* BrC3N [P21/m, No. 11]: PET-OMat-S+D3(BJ) (machine-learned potential) volume of the conventional unit cell 193.8 Å³, number of formula units Z 2, volume per atom 19.38 Å³
* NaBeAs [P-6m2]: r²SCAN volume of the conventional unit cell 57.06 Å³, number of formula units Z 1, volume per atom 19.02 Å³
* Fe9GaSc2 [P4/mmm, No. 123]: GGA-PBEsol volume of the conventional unit cell 151.5 Å³, number of formula units Z 1
* dicopper tin trisulfide [Cm, No. 8]: r²SCAN volume of the conventional unit cell (24 atoms) 481.7 Å³
* B2NP [P3m1, No. 156]: r²SCAN volume of the conventional unit cell 35.14 Å³, number of formula units Z 1
* AlCuTi [I4mm, No. 107]: GGA-PBE volume of the conventional unit cell (Z = 2) 87.60 Å³
* CoIn5Lu [P4/mmm, No. 123]: MS1 volume of the conventional unit cell 148.8 Å³, number of formula units Z 1, volume per atom 21.26 Å³
* Sr2ZrSnO6 [I4/m]: DFT-LDA volume of the conventional unit cell 263.8 Å³, number of atoms in the cell 20
* AgAuK2Te4Zr [C222, No. 21]: revTPSS volume of the conventional unit cell (18 atoms) 594.1 Å³
* BiAs5Se6Te3 [P3m1]: MACE-MPA-0+D3(BJ) (machine-learned potential) volume of the conventional unit cell (Z = 1) 375.3 Å³
* LiNb2S4 [P-3m1, No. 164]: r²SCAN volume of the conventional unit cell 124.3 Å³, number of atoms in the cell 7
* MgFe2Se4 [I-4]: r²SCAN+rVV10 volume of the conventional unit cell (Z = 2) 343.8 Å³
* BaPd2Zn2 [Fddd]: r²SCAN+rVV10 volume of the conventional unit cell (Z = 8) 865.2 Å³
* Ba4Ta2O9 [P321]: r²SCAN volume of the conventional unit cell 778.9 Å³, number of formula units Z 3
* Co3GeMg2 [R-3m, No. 166]: r²SCAN volume of the conventional unit cell (hexagonal axes) 248.6 Å³, number of formula units Z 3
* tantalum phosphide [I41md, No. 109]: WC volume of the conventional unit cell (8 atoms) 124.4 Å³
* Cu2MgTe2 [P-4m2, No. 115]: r²SCAN volume of the conventional unit cell 119.3 Å³, number of atoms in the cell 5
* CsMgSScSe2 [Cmcm, No. 63]: r²SCAN+rVV10 volume of the conventional unit cell (Z = 4) 661.0 Å³
* AlGaSb2 [P-4m2, No. 115]: PET-OMAD-S (machine-learned potential) volume of the conventional unit cell 115.3 Å³, number of atoms in the cell 4, volume per atom 28.83 Å³
* rocksalt tin antimonide: SCAN volume of the conventional unit cell 228.2 Å³, number of atoms in the cell 8
* silver subfluoride (Ag2F) [P-3m1]: GGA-PBEsol volume of the conventional unit cell 43.07 Å³, number of atoms in the cell 3
* Ir2La3O12Sc2Sr [P1, No. 1]: r²SCAN volume of the conventional unit cell (20 atoms) 257.2 Å³
* InLaMgZn2 [F222, No. 22]: rev-vdW-DF2 volume of the conventional unit cell (20 atoms) 447.6 Å³, volume per atom 22.38 Å³
* HfN3TiZr [Imm2, No. 44]: GGA-PBEsol volume of the conventional unit cell (12 atoms) 131.0 Å³